First-principles data

Formula; Space group; System; Functional; Remark; Result
tetragonal MgAg2SnS4; P-42m; -; GGA-PBEsol; -; bulk modulus 62 GPa
tetragonal Sc4Sb2PSe; P4/mmm; in the Sc4As2PSe lattice; PET-OMat-S (machine-learned potential); -; "polycrystalline shear modulus in the Voigt-Reuss-Hill approximation 52.90 GPa; isotropic Young's modulus in the Voigt–Reuss–Hill (VRH) scheme 137.8 GPa; C11 283.8 GPa; C12 31.92 GPa; C13 32.51 GPa; C33 286.7 GPa"
tetragonal Li4Au2CdAl; P-4m2; -; r²SCAN; -; "orbital-resolved DOS at EF for Au 5d (eV⁻¹ per Au atom) 0.073; orbital-resolved DOS at EF for Cd 4d (eV⁻¹ per Cd atom) 0.005; orbital-resolved DOS at EF for Al 3p (eV⁻¹ per Al atom) 0.73"
K2CdZrO4; I-4; -; r²SCAN; -; "frequency of the lowest Γ-point optical mode (negative values denote imaginary frequencies) 81.71 cm-1; average high-frequency dielectric constant 3.072; orientationally averaged refractive index in the long-wavelength limit 1.753; birefringence n∥ − n⊥ relative to the optic axis -0.035"
GeSiO4; I41md; -; PET-OMAD-S (machine-learned potential); -; volume 8.6 A^3/atom
Ni3Ga; Pm-3m; (110) surface, ending in half a plane of NiGa over 2 Ni; r²SCAN; -; surface formation energy 2.22 J/m²
CrB-type ThIr; -; -; r²SCAN; -; volume 23.4 A^3/atom
monoclinic LiRuF4; P2_1/c; -; r²SCAN; -; "energy above the convex hull 34 meV atom⁻¹; energy of cohesion 4.21 eV/atom; crystal density 4.57 g/cc"
Pb3Bi2Te6; R-3m; -; r2SCAN+rVV10; -; "theoretical minimum direct band gap 0.85 eV; theoretical band-gap energy (incl. SOC) 0.00 eV"
Föppl-structure Li2O2; -; F replacing O, in equilibrium with the host's decomposition products; r2SCAN with HSE06 band edges; further charges may be stable; defect formation enthalpy with the Fermi energy at midgap 0.54 eV
orthorhombic BiGaS3; Ama2; p-type conduction; HSE06+SOC; -; "(PF/τ)_max (300 K) 14 ×10¹⁰ W/(m K² s); (PF/τ)_max (600 K) 26 ×10¹⁰ W/(m K² s); (PF/τ)_max (900 K) 36 ×10¹⁰ W/(m K² s)"
hexagonal Ti4GeC2S; P-6m2; -; r²SCAN; -; "stiffness matrix element C11 323 GPa; stiffness matrix element C12 90.3 GPa; stiffness matrix element C13 99.0 GPa; stiffness matrix element C33 341 GPa; stiffness matrix element C44 141 GPa"